First-principles data

compound	space group	method	ΔEf [eV per atom]	experimental value
Fr2CoF5 (francium cobalt fluoride)	Pmmm, orthorhombic	r²SCAN+U	-2.63	-
2H-MoSe2	-	r²SCAN+rVV10	-0.76	formation enthalpy -0.8098 eV/atom (298 K, fluorine combustion calorimetry)
In3GaAl4N6P2	Cm, monoclinic	PBEsol	-0.50	-
Pb5MgSeTe5	P3m1, trigonal	HSE06	-0.56	-